Compound & Space group & Theory & Remark & Result & lab value \\
\hline
W2ErNaO8 & I-4 & DFT-r2SCAN & 4f levels left out & convex hull distance ΔE_hull 0.0 meV/atom; mass density 7.67 g/cm³; formation energy per atom including spin-orbit coupling -2.736 eV atom⁻¹ & - \\
Ni2KCsCl8 & R-3 & r2SCAN+U+rVV10 & - & convex hull distance ΔE_hull 178 meV/atom; mass density 2.71 g/cm³ & - \\
NpBaCl6 & R-3 & r2SCAN+U & - & convex hull distance ΔE_hull 2 meV/atom; mass density 3.64 g/cm³ & - \\
Ga2CrNpO8 & Cmmm & DFT-r2SCAN & - & convex hull distance ΔE_hull 63 meV/atom; E_coh per atom 5.36 eV atom⁻¹; mass density 7.14 g/cm³; formation energy per atom including spin-orbit coupling -2.369 eV atom⁻¹ & - \\
Mn2CaAs2 & I4/mmm & DFT-r2SCAN & - & convex hull distance ΔE_hull 84 meV/atom; E_coh per atom 3.69 eV atom⁻¹; mass density 4.87 g/cm³ & - \\
C10H12N2O3S & P-1 & r2SCAN+rVV10 & - & convex hull distance ΔE_hull 301 meV/atom; E_coh per atom 4.67 eV atom⁻¹; mass density 1.48 g/cm³ & - \\
Na2PbPuTe4 & P2/m & r2SCAN+rVV10 & - & convex hull distance ΔE_hull 29 meV/atom; E_coh per atom 3.37 eV atom⁻¹; mass density 6.42 g/cm³; formation energy per atom including spin-orbit coupling -0.967 eV atom⁻¹ & - \\
BaPbO3 & Imma & DFT-r2SCAN & - & convex hull distance ΔE_hull 0.0 meV/atom; E_coh per atom 4.59 eV atom⁻¹; mass density 8.26 g/cm³; formation energy per atom including spin-orbit coupling -1.864 eV atom⁻¹ & BaPbO3 (perovskite, Pm-3m): density 8.3 g/cm³ \\